First-principles data

compound, symmetry, functional, remark, "E_mix (ref. PtCl3I and PtBr3I, both C2/m) [meV atom⁻¹]"
ordered PtBr0.5Cl2.5I, "Cm, #8", DFT (LDA), doubtful: it includes the strain energy of another functional's geometry, -2.45